First-principles data

Q: What does DFT-HSE06 give for the complex formed by boron replacing carbon and nitrogen replacing carbon in zinc blende SiC?
A: The net spin moment (charge +1) is 1 μB and the net spin moment (charge 0) is 0 μB.

Task: estimate the DFT-HSE06 result for the complex formed by calcium replacing hafnium and tin replacing hafnium in monoclinic HfO2 (remark: some electrons of Ca_Hf–Sn_Hf(-4) may be the host's own).
Answer: net spin moment (charge -4) 0 μB

Task: estimate the DFT-HSE06 result for the complex formed by substitutional bismuth and substitutional gallium in Ge.
Answer: net spin moment (charge 0) 0 μB

Q: What does DFT-HSE06 give for the complex formed by calcium replacing zirconium and scandium replacing zirconium in monoclinic ZrO2 (P2_1/c) (remark: the host may rearrange around Ca_Zr–Sc_Zr(-1))?
A: The net spin moment (charge -1) is 0 μB.